When Ir2AsO5 (Pnma) is calculated with r2SCAN, the unit-cell volume is 368.0 Å³ and the number of atoms in the cell is 32.
We ran PET-OMAD-S+D3(BJ) (machine-learned potential) on ordered GaTe0.5Se0.5 (R3m) and found that its unit-cell volume (hexagonal axes, 24 atoms) is 607.2 Å³.
When CoAl (Imma) is calculated with r2SCAN, the unit-cell volume is 96.64 Å³, the number of formula units Z is 4 and the volume per atom is 12.08 Å³.
When Ti6Re2Os3Hg5 (P4/mmm) is calculated with r2SCAN+rVV10, the unit-cell volume is 278.1 Å³, the number of atoms in the cell is 16 and the volume per atom is 17.38 Å³.
We ran r2SCAN on MoIr5Pt3 (R-3m) and found that its unit-cell volume (hexagonal axes, 108 atoms) is 1583 Å³.
We ran r2SCAN on TaRh2Cu (P4/mmm) and found that its unit-cell volume (4 atoms) is 56.00 Å³.
When Cd8S7Se (P3m1) is calculated with LDA, the unit-cell volume is 386.0 Å³, the number of formula units Z is 1 and the volume per atom is 24.12 Å³.
We ran PET-MAD-S 1.6+D3(BJ) (machine-learned potential) on PbSiO4 (I-4m2) and found that its unit-cell volume (12 atoms) is 144.4 Å³ and its volume per atom is 12.04 Å³.
We ran r2SCAN on Al2H3F3 (R32) and found that its unit-cell volume (hexagonal axes) is 233.8 Å³ and its number of atoms in the cell is 24.
We ran r2SCAN+D4 on Bi3Sb2Se2 (R-3m) and found that its unit-cell volume (hexagonal axes, 21 atoms) is 639.0 Å³ and its volume per atom is 30.43 Å³.
We ran PET-OMat-S (machine-learned potential) on LaSc2Ga3 (P4/mmm) and found that its unit-cell volume is 128.2 Å³, its number of formula units Z is 1 and its volume per atom is 21.36 Å³.
When SrAgO2 (P4/mmm) is calculated with PBEsol, the unit-cell volume (4 atoms) is 58.03 Å³.
We ran r2SCAN on WCr5Ir6 (P2/m) and found that its unit-cell volume (12 atoms) is 166.9 Å³.
When CsNa2As (R3m) is calculated with mBEEF, the unit-cell volume (hexagonal axes, 12 atoms) is 443.7 Å³.
When ZnGeSe2 (P4mm) is calculated with r2SCAN+rVV10, the unit-cell volume is 94.65 Å³, the number of atoms in the cell is 4 and the volume per atom is 23.66 Å³.
We ran PBEsol on ScGa2InO6 (C2/c) and found that its unit-cell volume is 479.9 Å³, its number of atoms in the cell is 40 and its volume per atom is 12.00 Å³.
We ran LDA on AgGa (R-3m) and found that its unit-cell volume (hexagonal axes, Z = 3) is 97.42 Å³ and its volume per atom is 16.24 Å³.
When Ag2SiSTe2 (Cmc21) is calculated with HSE06, the unit-cell volume is 650.6 Å³ and the number of atoms in the cell is 24.
We ran r2SCAN on Ba4PdO6 (R-3c) and found that its unit-cell volume (hexagonal axes) is 1150 Å³, its number of formula units Z is 6 and its volume per atom is 17.42 Å³.
When Li5Zn2Ni3In5O15 (Imm2) is calculated with r2SCAN, the unit-cell volume (Z = 2) is 613.2 Å³.
We ran HSE06 on Pb2CdSnSe4 (P2/m) and found that its unit-cell volume (8 atoms) is 217.5 Å³ and its volume per atom is 27.19 Å³.
We ran rev-vdW-DF2 on ZnAs2 (P21/c) and found that its unit-cell volume is 567.8 Å³ and its number of formula units Z is 8.
When Al3InN4 (P-43m) is calculated with PBE+D2, the unit-cell volume is 93.89 Å³ and the number of formula units Z is 1.
When ScTeI (R3m) is calculated with r2SCAN+rVV10, the unit-cell volume (hexagonal axes) is 303.9 Å³ and the number of atoms in the cell is 9.